r2SCAN+rVV10 gives Ba2Pd2Bi [Immm] a mean ε2 over 800–2500 nm (interband only, no Drude term) of 14.

r²SCAN predicts that PdAu4In2 [No. 65] has a mean ε2 over 800–2500 nm (interband only, no Drude term) of 44.

r²SCAN gives NdAgAs2 [No. 62] a mean ε2 over 800–2500 nm (interband only, no Drude term) of 13.

r²SCAN gives TiTaRh [No. 12] a mean ε2 over 800–2500 nm (interband only, no Drude term) of 39.

r²SCAN predicts that ScRhPtGa [No. 119] has a mean ε2 over 800–2500 nm (interband only, no Drude term) of 18.

r²SCAN predicts that Ca3Ga2Ge4 [No. 12] has a mean ε2 over 800–2500 nm (interband only, no Drude term) of 14.

r²SCAN gives Y2ScCSb [No. 123] a mean ε2 over 800–2500 nm (interband only, no Drude term) of 16.

r²SCAN predicts that Y2CuIn3 [No. 156] has a mean ε2 over 800–2500 nm (interband only, no Drude term) of 22.

r²SCAN predicts that HfCu2Au [Pmmn] has a mean ε2 over 800–2500 nm (interband only, no Drude term) of 25.

r²SCAN gives Hf4CoZn3 [P4/mmm] a mean ε2 over 800–2500 nm (interband only, no Drude term) of 28.

r²SCAN gives ErNi2P2 [I4/mmm] a mean ε2 over 800–2500 nm (interband only, no Drude term) of 26.

r²SCAN predicts that La2Mg15In2 [No. 166] has a mean ε2 over 800–2500 nm (interband only, no Drude term) of 62.

r²SCAN gives HfOs2 [No. 194] a mean ε2 over 800–2500 nm (interband only, no Drude term) of 67.

r²SCAN gives SrPtSn2 [Cmcm] a mean ε2 over 800–2500 nm (interband only, no Drude term) of 23.

r²SCAN predicts that Zr2Ni2P3 [No. 12] has a mean ε2 over 800–2500 nm (interband only, no Drude term) of 37.

r²SCAN predicts that LiPrSn [P63mc] has a mean ε2 over 800–2500 nm (interband only, no Drude term) of 18.

r²SCAN predicts that YPt2Cu3 [No. 191] has a mean ε2 over 800–2500 nm (interband only, no Drude term) of 46.

r²SCAN predicts that ordered Hf0.5Zr1.5Ir [No. 26] has a mean ε2 over 800–2500 nm (interband only, no Drude term) of 30.

r²SCAN gives Hf2ZrIrAu2Ga3 [No. 38] a mean ε2 over 800–2500 nm (interband only, no Drude term) of 30.

r²SCAN predicts that CaYRhGe2 [C2/m] has a mean ε2 over 800–2500 nm (interband only, no Drude term) of 20.

r²SCAN predicts that Zr6Ru5Zn [No. 71] has a mean ε2 over 800–2500 nm (interband only, no Drude term) of 38.

r²SCAN predicts that YCuGe2 [No. 11] has a mean ε2 over 800–2500 nm (interband only, no Drude term) of 38.

r²SCAN gives Y2Sc3Pd4Si6 [Immm] a mean ε2 over 800–2500 nm (interband only, no Drude term) of 24.

r²SCAN predicts that Zr3Pt12Al [No. 123] has a mean ε2 over 800–2500 nm (interband only, no Drude term) of 22.

r²SCAN gives Ir5ZnGa4 [No. 123] a mean ε2 over 800–2500 nm (interband only, no Drude term) of 21.

r²SCAN predicts that Mg7Zr2 [No. 162] has a mean ε2 over 800–2500 nm (interband only, no Drude term) of 52.

r²SCAN gives Ca2PdSi2 [No. 12] a mean ε2 over 800–2500 nm (interband only, no Drude term) of 17.

r²SCAN gives TiV2Co [No. 71] a mean ε2 over 800–2500 nm (interband only, no Drude term) of 39.

r²SCAN gives Ag8AuIn2 [C2/m] a mean ε2 over 800–2500 nm (interband only, no Drude term) of 35.

r²SCAN gives Cu15Au4Ge [No. 123] a mean ε2 over 800–2500 nm (interband only, no Drude term) of 27.

r²SCAN predicts that BaMgGa [Pnma] has a mean ε2 over 800–2500 nm (interband only, no Drude term) of 24.

r²SCAN predicts that Ag6ZnIn [No. 123] has a mean ε2 over 800–2500 nm (interband only, no Drude term) of 22.